Calculated properties

DFT-r2SCAN predicts that ScCo<sub>2</sub>B<sub>2</sub> (I4/mmm) has a magnitude of the Co quadrupole coupling constant of 22.5 MHz, a Co NQR frequency ν<sub>NQR</sub> (highest line) of 4.81 MHz, a main component V<sub>zz</sub> of the EFG tensor at B of 0.61 ×10²¹ V/m², a (V<sub>xx</sub> − V<sub>yy</sub>)/V<sub>zz</sub> at the B site of 0.00, a magnitude of the B quadrupole coupling constant of 0.599 MHz and a B NQR frequency ν<sub>NQR</sub> (highest line) of 0.300 MHz.